DFT results

RbHg2NpBr8 (P-1); r2SCAN+rVV10; net magnetic moment μ: 0.33 μB per atom
Ca3Mg2O12V3 (#142); r2SCAN+U; net magnetic moment μ: 0.05 μB per atom
CeIn5Rh (#123); MS2 (remark: in its own antiferromagnetic order); net magnetic moment μ: 0.00 μB per atom
CrAg3S4 (P-43m); r2SCAN; net magnetic moment μ: 0.15 μB per atom
V3PtC (Pm-3m); r2SCAN; net magnetic moment μ: 0.00 μB per atom
MnNbTa (#74), in the ferromagnetic phase; WC; net magnetic moment μ: 0.23 μB per atom
Cu2F7Tl3 (#139); r2SCAN+U; net magnetic moment μ: 0.00 μB per atom
O6Os2Ra (#19); r2SCAN; net magnetic moment μ: 0.00 μB per atom